{"formula": "AgLiClBr", "sg": "P3m1", "xc": "PET-OMAD-S (machine-learned potential)", "volume of the unit cell [Å³]": 98.91, "number of formula units Z": 1, "volume per atom [Å³]": 24.73}